Formula & Symmetry & Case & Theory & Remark & Lattice thermal conductivity along the most conductive direction at 900 K (BTE, r2SCAN+U) [W/m·K] & r2SCAN+U BTE mean phonon thermal conductivity at 900 K neglecting phonon-isotope scattering [W/m·K] & κ_L along a at 900 K (BTE, r2SCAN+U) [W/m·K] & Lattice thermal conductivity along the b axis at 900 K (BTE, r2SCAN+U) [W/m·K] & Lattice thermal conductivity along the c axis at 900 K (BTE, r2SCAN+U) [W/m·K] \\
\hline
orthorhombic O4 Ti2 V1 & Fdd2 & temperature: 900, grain: 50 & r2SCAN+U & without scattering by spins & 4.34 & 3.53 & 3.37 & 2.87 & 4.34 \\